{"formula": "Ba3Se2S", "sg": "Immm", "xc": "r2SCAN+rVV10", "cell volume V (12 atoms) [Å³]": 419.0}
{"formula": "Au5CoSn6", "sg": "P-3m1", "xc": "DFT (PBE)", "cell volume [Å³]": 268.6, "number of formula units Z": 1}
{"formula": "Sc2SnS4", "sg": "Cmcm", "xc": "r2SCAN meta-GGA", "unit cell volume [Å³]": 602.7, "number of atoms in the cell": 28}
{"formula": "NiCo2Fe3", "sg": "P-3m1", "xc": "DFT-LDA", "unit cell volume (6 atoms) [Å³]": 63.36, "volume per atom [Å³]": 10.56}
{"formula": "Fe3Ni5", "sg": "Cmmm", "xc": "MEAM (force field)", "unit cell volume (Z = 2) [Å³]": 182.0, "volume per atom [Å³]": 11.37}
{"formula": "C5H6O2", "sg": "P21/c", "xc": "HSE06+D3(BJ)", "remark": "doubtful: the cell isn't fully relaxed", "unit cell volume (Z = 8) [Å³]": 927.9, "volume per atom [Å³]": 8.922}
{"formula": "WTaTiN3", "sg": "Pm", "xc": "optB88-vdW", "volume of the unit cell (Z = 2) [Å³]": 123.8}
{"formula": "Ac5LaP6", "sg": "C2/m", "xc": "r2SCAN+rVV10", "cell volume V (Z = 2) [Å³]": 733.0}